compound, space group, method, "optical dielectric constant (real part, 633 nm)", imaginary part of the relative permittivity at 633 nm
V2CTe2, "P-3m1, no. 164", r2SCAN+rVV10, 7.6, 22
SrRh2Al5, Immm, DFT-r2SCAN, -8.2, 10
Pd2Au2In, C2/m, DFT-r2SCAN, -6.3, 12
La2Pt3, "Cmce, no. 64", DFT-r2SCAN, 5.7, 16
HoMg2, P63/mmc, DFT-r2SCAN, -3.6, 9.3
MoRhPd, "I4mm, no. 107", DFT-r2SCAN, -11, 31
NbMn2, Fd-3m, DFT-r2SCAN, -0.81, 26
CuAu6Zn5, Cmmm, DFT-r2SCAN, -14, 5.0
Ti6Ge5, "Ibam, no. 72", DFT-r2SCAN, 4.2, 22
Sc2PtAl, P4/mmm, DFT-r2SCAN, -2.5, 19